Compound	Space group	System	experiment	Theory	Remark	Result
Ti₃Hf₂C₄	C2/m, No. 12	(312̄) facet, slab: large	-	BEEF-vdW, on RPBE's structures	-	E_ads(H) from BEEF-vdW -0.87 eV
MoZnSr₂O₆	I4/m, No. 87	H in an interstitial position (Hᵢ)	-	r2SCAN with HSE06 band edges	further charges may be stable	N_unpaired (q = +1) 0.00; N_unpaired (q = 0) 1
AlGaGe₂Si₄Te₂	R3m, No. 160	-	-	r2SCAN+rVV10	-	energy relative to competing phases 29 meV atom⁻¹
VFr₂Cl₆	I4/mmm, No. 139	-	-	r2SCAN+U+rVV10	-	convex hull distance ΔE_hull 0.0 meV atom⁻¹; mass per unit volume 4.34 g/cm3; heat of formation with spin-orbit effects included -1.798 eV per atom
ZrCa₂O₄	Pbam, No. 55	-	-	DFT-r2SCAN	-	elastic modulus c44 89.7 GPa; elastic modulus c55 49.7 GPa; elastic modulus c66 78.8 GPa
tetragonal Ba₂ZrO₄(001) contacted by bcc Mo(100)	-	-	-	r2SCAN+rVV10 with HSE06 band edges	this method failed a lab check: a barrier's change between two metals on one substrate	Schottky barrier height for electrons 0.50 eV; Schottky barrier height for holes 4.11 eV
MoZrAlS₅	R3̄m, No. 166	-	-	r2SCAN+rVV10	-	volume 20 Å³/atom
NbAgTeO₆	P3̄1c, No. 163	electron carriers	-	r2SCAN + SOC	The undoped crystal's own electrons and holes change the coefficient by 10 μV/K or more up to 10¹⁹ per cm³ at 900 K, and the second set's often at heavier doping and lower temperature too. Those values hang on the gap, and on giving electrons and holes the same relaxation time. r2SCAN usually makes a gap too narrow. HSE06 gives these bands a gap of 1.99 eV	maximum power factor per unit relaxation time (PF/τ) at 300 K 8.2 ×10¹⁰ W/(m K² s); maximum power factor per unit relaxation time (PF/τ) at 600 K 19 ×10¹⁰ W/(m K² s); maximum power factor per unit relaxation time (PF/τ) at 900 K 27 ×10¹⁰ W/(m K² s)
GaInO₃ II	-	Lu at the In position (Lu_In), 1 in 6	undoped GaInO3 (β-Ga2O3 type, C2/m): band gap = 3.3 eV (approximate)	DD-RSH-CAM+SOC	-	computed widest gap in the density of states around E_F 4.846 eV; computed energy separation between the highest filled and lowest empty states 4.846 eV
Al₉ZnMg₂	P4/mmm, No. 123	-	-	DFT-r2SCAN	-	shear modulus 36.9 GPa; Young's modulus of elasticity 95.7 GPa; Poisson ratio (ν) 0.30; mass per unit volume 2.95 g/cm3; bulk modulus B 79.0 GPa; universal elastic anisotropy index 0.17
Ta₄C₂AsP	P6̄m2, No. 187	-	-	DFT-r2SCAN	-	D(E_F) 0.30 per eV per atom
CsRbAgCl7	I-4m2	-	-	TM	doubtful: the cell and its end members may not have kept one structure	excess enthalpy over a mechanical mixture of I4/mmm Cs₂AgCl₇ and I4/mmm Rb₂AgCl₇ 0.666 meV atom⁻¹